Computed values

With r²SCAN, we obtain for Rh2Pt5B in P3m1, #156 a total magnetic moment of 0.00 μB per formula unit. With GGA-PBEsol, we obtain for RuPt2RhNi2 in C2, #5 (remark: another spin order may be lower) a total spin moment of 1.04 μB per formula unit. Calculations on MgHf4Al4C7 in P-3m1, #164 with r²SCAN yield a magnetic moment of 0.00 μB per formula unit. Calculations on Sr2Bi2O2Se3 in C2/m, #12 with r²SCAN yield a total magnetic moment per formula unit of 0.00 μB. With LDA, we obtain for Co4FeNi3 in Im-3m, #229 (remark: another spin order may be lower) a magnetic moment of 10.51 μB/formula unit. With r²SCAN, we obtain for La4Zn2O in Pbam, #55 (remark: the magnetic order is undecided) a magnetic moment per formula unit of 0.01 μB. With r²SCAN, we obtain for Y4Pt3Ga in Pm a magnetic moment of 0.00 μB/formula unit. With r²SCAN+U, we obtain for Li3Mg2Cr3Si4O16 in C2/m, #12 (remark: the magnetic order is undecided) a net magnetic moment of 3.00 μB/formula unit. With r²SCAN, we obtain for Co3RuBe16Al3Si in R3m a net moment per formula unit of 0.00 μB. Calculations on Ti2ON in R-3m with r²SCAN yield a net moment of 0.00 μB/formula unit. With GGA-PBEsol, we obtain for Co3PtNiSi5 in P4mm (remark: another spin order may be lower) a total magnetic moment of 1.46 μB/formula unit. Calculations on Si3As4 in I-42m, #121 with r²SCAN+rVV10 yield a M_tot per f.u. of 0.00 μB. Calculations on Y3CoNi8 in R-3m, #166 with r²SCAN (remark: the magnetic order is undecided) yield a magnetic moment of 2.71 μB/formula unit. Calculations on SrNi2Ge2 in I4/mmm, #139 with r²SCAN yield a net moment of 0.00 μB/formula unit. Calculations on Mn3Zn2Ga2 in C2/m, #12 with LDA yield a net magnetic moment of 8.54 μB per formula unit. Calculations on Ga2SiTe in I-42d with HSE06+D3 yield a magnetic moment per formula unit of 0.00 μB.